Simulation summary

Ba2PuTcO6 in Fm-3m
functional: r2SCAN
energy above the hull (EAH): 6 meV atom⁻¹
crystal binding energy relative to isolated atoms: 5.94 eV per atom
mass density: 7.87 g/cc

Li2CdSnBr6 in R3
functional: r2SCAN+rVV10
energy above the hull (EAH): 40 meV atom⁻¹
crystal binding energy relative to isolated atoms: 2.91 eV per atom
mass density: 4.47 g/cc
formation energy with SOC: -1.213 eV per atom